AuAlS2 (gold aluminum sulfide) [P2/c], uniaxial strain ε = +0.75% along [001] by HSE06 hybrid DFT => lowest zone-centre optic mode frequency (negative when imaginary) 45.93 1/cm
Sc4ZrLi5 intermetallic [P4/mmm] by PET-OMAD-S (machine-learned potential) => lowest zone-centre optic mode frequency (negative when imaginary) 57.96 1/cm
Mg4PdCu3 [P4/mmm] by SevenNet-0 (machine-learned potential) => lowest zone-centre optic mode frequency (negative when imaginary) 56.86 1/cm
CoPd7 intermetallic [I4/mmm] by GGA-PBEsol => lowest zone-centre optic mode frequency (negative when imaginary) 108.2 1/cm
LuHfNbO6 (lutetium hafnium niobium oxide) [P-31c] by SevenNet-0 (machine-learned potential) => lowest zone-centre optic mode frequency (negative when imaginary) 51.00 1/cm
HgCd3Te4 (mercury cadmium telluride) [Pmm2] by GGA-PBEsol => lowest zone-centre optic mode frequency (negative when imaginary) 23.58 1/cm, average κ_L at 300 K 2.164 W/mK, average lattice thermal conductivity of the isotopically pure crystal at 300 K 2.178 W/mK
BeHg4Se4Te [Imm2] by GGA-PBEsol => lowest zone-centre optic mode frequency (negative when imaginary) 15.31 1/cm
Hf2ZrN [Cmmm] by HSE06 hybrid DFT => lowest zone-centre optic mode frequency (negative when imaginary) 114.6 1/cm
B3Al2As4Sb [R3m] by r2SCAN meta-GGA => lowest zone-centre optic mode frequency (negative when imaginary) 58.33 1/cm
MgCd3S3Se [P3m1], at 3 GPa by HSE06 hybrid DFT => lowest zone-centre optic mode frequency (negative when imaginary) 31.00 1/cm
Pb4MgS5 (lead magnesium sulfide) [R-3m] by MACE-MPA-0 (machine-learned potential) => lowest zone-centre optic mode frequency (negative when imaginary) 27.05 1/cm
In8P5Sb3 [Pm] by r2SCAN meta-GGA => lowest zone-centre optic mode frequency (negative when imaginary) 29.18 1/cm